Calculations on TaZrSi₂ (space group P4/mmm, #123) with MACE-MPA-0 (machine-learned potential) yield a frequency of the lowest Γ-point optical mode (negative values denote imaginary frequencies) of 75.35 cm⁻¹. Calculations on B2 MgAg (space group Pm-3m) (+4.5% biaxial strain in the (001) plane) with PBE+D3(BJ) (remark: doubtful: the k-mesh, or the interpolation on it, may be too coarse) yield a frequency of the lowest Γ-point optical mode (negative values denote imaginary frequencies) of 193.8 cm⁻¹.